First-principles data

Task: estimate the optB88-vdW result for SrTe (space group P6$_3$/mmc, No. 194) (at 3 GPa).
Answer: lowest Γ-point phonon frequency excluding acoustic modes (imaginary reported as negative) 94.51 1/cm

Q: What does PBEsol give for MgNiY$_2$ (space group P4/mmm, No. 123)?
A: The lowest Γ-point phonon frequency excluding acoustic modes (imaginary reported as negative) is 88.43 1/cm, the phonon-limited in-plane resistivity ρ$_{ab}$ at 300 K is 23.28 μΩ-cm, the electron-phonon interaction constant lambda is 0.384 and the electron mean free path λ (300 K) is 5.801 nm.